Calculated properties

HfRhPtIn (F-43m, cubic)
functional: DFT-r2SCAN
Hf 5d projected DOS at the Fermi level (states/eV per Hf atom): 0.47
Rh 4d projected DOS at the Fermi level (states/eV per Rh atom): 0.68
Pt 5d projected DOS at the Fermi level (states/eV per Pt atom): 0.33
In 5s projected DOS at the Fermi level (states/eV per In atom): 0.055
In 5p projected DOS at the Fermi level (states/eV per In atom): 0.32

TmTl (Pm-3m)
functional: DFT-r2SCAN
Tm 5d projected DOS at the Fermi level (states/eV per Tm atom): 1.03
Tl 6s projected DOS at the Fermi level (states/eV per Tl atom): 0.057
Tl 6p projected DOS at the Fermi level (states/eV per Tl atom): 0.28

ScMgMo (P4/nmm)
functional: DFT-r2SCAN
Sc 3d projected DOS at the Fermi level (states/eV per Sc atom): 0.68
Mo 4d projected DOS at the Fermi level (states/eV per Mo atom): 0.63

Y₅Ru₃ (I4/mcm, tetragonal)
functional: DFT-r2SCAN
Y 4d projected DOS at the Fermi level (states/eV per Y atom): 0.62
Ru 4d projected DOS at the Fermi level (states/eV per Ru atom): 0.72